First-principles data

1. rhombohedral In2LuAlS6 (space group R3): PBEsol volume of the unit cell (hexagonal axes) 627.9 Å³, number of atoms in the cell 30